Calculated properties

According to HSE06, the O vacancy in B5Lu3O12 [Pmna, orthorhombic] (site multiplicity 4, Wyckoff letter h, frac. coords 0 0.24 0.07) (remark: further charges may be stable) has a trap level E_t − E_v (+2/0) of 4.23 eV and a trap depth E_c − E_t (+2/0) of 2.94 eV.